Calculated properties

Ge2Ni2Tm in I4/mmm by r²SCAN -> ω_p 5.03 eV, r.m.s. Fermi speed 5.04 ×10⁵ m/s, λ × ρ_0 10.8 ×10⁻¹⁶ Ω m², lowest plasma frequency ω_p 4.51 eV, ω_p,max 5.94 eV, ρλ product along the best axis 8.73 ×10⁻¹⁶ Ω m²